First-principles data

Task: estimate the PBEsol result for GaNbN2 (P63/mmc).
Answer: total spin moment per formula unit 0.00 μB

Task: estimate the r2SCAN result for CsMg₅ZnAl₅Te₁₄ (P1).
Answer: magnetic moment 0.00 μB per formula unit

Q: What does r2SCAN+rVV10 give for BiBO₃ (R32)?
A: The magnetic moment is 0.00 μB/formula unit.

Task: estimate the r2SCAN+rVV10 result for GdI2Cl (C2/m).
Answer: total spin moment 0.00 μB/formula unit

Task: estimate the r2SCAN result for Ir₃Co₄Pt (P4mm) (remark: another spin order may be lower).
Answer: net magnetic moment 9.70 μB per formula unit

Task: estimate the rev-vdW-DF2 result for WAl4 (Cm).
Answer: magnetic moment 0.00 μB per formula unit

Task: estimate the r2SCAN+rVV10 result for LaSe₂ (Immm).
Answer: total magnetic moment 0.00 μB/formula unit

Q: What does r2SCAN+rVV10 give for NiCu3O6 (Cmmm)?
A: The net moment per formula unit is 4.14 μB.

Q: What does HSE06 give for In₂Zr(BO₃)₂ (R3̄)?
A: The magnetic moment is 0.00 μB per formula unit.

Task: estimate the LDA result for gamma′-Fe₄C (Pm3̄m).
Answer: magnetic moment 7.81 μB/formula unit

Task: estimate the r2SCAN+U result for Fe₂CrV₃O₁₂ (P1̄).
Answer: net moment 0.00 μB per formula unit

Task: estimate the r2SCAN+rVV10 result for Co3MnSe4 (P4/nmm).
Answer: total spin moment per formula unit 0.00 μB

Task: estimate the PBEsol result for TiN (P6₃/mmc).
Answer: net magnetic moment 0.00 μB per formula unit

Task: estimate the r2SCAN result for ThAu₂ (P6/mmm).
Answer: magnetic moment 0.00 μB/formula unit

Q: What does r2SCAN give for Ga₂TiO₂ (P2₁)?
A: The total magnetic moment is 0.00 μB per formula unit.

Task: estimate the r2SCAN+rVV10 result for NaBa₄B₃N₆ (Im3̄m).
Answer: total spin moment 0.00 μB/formula unit